First-principles data

| Formula | Symmetry | Case | Theory | Result |
|---|---|---|---|---|
| MgSiO3 post-perovskite | Cmcm | -1% uniaxial strain along [010] | DFT (r2SCAN) | energy relative to the unstrained cell 1.057 meV/atom; uniaxial stress, positive in tension -4.175 GPa |
| monoclinic VTe3 | P21/c | - | r2SCAN+rVV10 | elastic constant (C46) -13.3 GPa |